DFT results

calcium palladium fluoride CaPdF4 (I4/mcm) by r²SCAN+rVV10 → unit cell volume 317.0 Å³, number of atoms in the cell 24
magnesium zinc oxide MgZn2O3 (P-3m1) by r²SCAN → unit cell volume 57.61 Å³, number of formula units Z 1, volume per atom 9.602 Å³
carbon (Fd-3m) by r²SCAN+SOC → unit cell volume 45.13 Å³, number of atoms in the cell 8
niobium trisulphide-I (P-1) by r²SCAN+D3(BJ) → unit cell volume 303.9 Å³, number of formula units Z 4
rubidium iron selenide RbFeSe2 (I-4m2) by DFT-LDA (remark: not the ground state; doubtful) → unit cell volume 187.2 Å³, number of formula units Z 2, volume per atom 23.40 Å³
ZrFe3B2 (P6/mmm) by MACE-MPA-0 (machine-learned potential) → unit cell volume (Z = 1) 64.03 Å³
Y3GeN2 (P63/mmc) by r²SCAN+D4 → unit cell volume 210.1 Å³, number of formula units Z 2
lead tin sulfide PbSn4S5 (R-3m) by BEEF-vdW → unit cell volume (hexagonal axes, Z = 3) 785.3 Å³, volume per atom 26.18 Å³